Computed values

r2SCAN run on Cd2OSe [I-42d] finished: volume of the conventional unit cell (16 atoms) = 344.8 Å³, volume per atom = 21.55 Å³
r2SCAN run on Mg₆Rh₅Pd [Cmmm, orthorhombic] finished: cell volume (24 atoms) = 356.6 Å³
r²SCAN+U run on Sr₁₂HgCo₅Si₁₂O₄₂ [P1, triclinic] finished: unit cell volume (Z = 1) = 1015 Å³
MACE-MPA-0 (machine-learned potential) run on MgCdHg₂Se₄ [P3m1, trigonal] finished: volume of the unit cell = 478.0 Å³, number of formula units Z = 2